formula, symmetry, theory, r2SCAN gap without SOC [eV]
PdZrSe2, P21/c, r2SCAN meta-GGA, 0.26